At the r2SCAN+rVV10 level, trigonal NaRbAsH [P3m1] shows an energy above hull of 2 meV/atom, a cohesive energy of 2.29 eV/atom and a density of 2.96 g/cm³.
According to r2SCAN, the rhombohedral AuAg(02-21) surface [R-3m] has a work function of 4.64 eV.
At the r2SCAN with spin–orbit coupling level, holes in delafossite CuTaN2 [R-3m] (remark: The undoped crystal's own electrons and holes change the coefficient by 10 μV/K or more up to 10¹⁸ per cm³ at 600 K and up to 10¹⁹ at 900 K, and the second set's often at heavier doping and lower temperature too. Those values hang on the gap, and on giving electrons and holes the same relaxation time. r2SCAN usually makes a gap too narrow. HSE06 gives these bands a gap of 1.45 eV) shows a highest power factor over relaxation time (with a coefficient of at least 100 microvolt per K, 300 K) of 24 ×10¹⁰ W/(m K² s).
At the r2SCAN+rVV10 level, tetragonal USbTe [P4/nmm] (remark: metallic, and in good metals electrons carry most of the heat) shows a bulk over shear modulus of 1.61, a longitudinal sound speed of 3.60 km/s, a transverse sound speed of 2.10 km/s, a mean sound speed of 2.32 km/s, a Debye temperature of 226 K and a minimum lattice thermal conductivity of 0.46 W/(m K).
According to r2SCAN with hybrid band edges, amorphous Sc0.9Ca0.1O1.45 on GaN (remark: a learned potential made the glass; this method failed a lab check: barrier for electrons) has an electron barrier of 1.965 eV.
At the r2SCAN level, tetragonal Al<sub>3</sub>BaSi [I4mm] shows a unscreened plasma energy of free electrons of 4.29 eV, a least unscreened plasma energy over polarisations of 2.68 eV, a lowest plasmon of 12.41 eV, a sunlight absorbed by an opaque piece of 42 %, a daylight through a 10 nm film of 16 % and a width of hyperbolic range of 0.00 eV.
According to HSE06, a neutral Ti vacancy (site 6 of 7) in Ti7VC2N6 [P1] (32-atom cell, from the pure elements) (remark: doubtful: it includes the strain energy of another functional's geometry) has a formation energy of 5.28 eV.
At the r2SCAN+U level, LaMn2O5 [Pbam] shows an energy above hull of 0.0 meV/atom and a density of 5.67 g/cm³.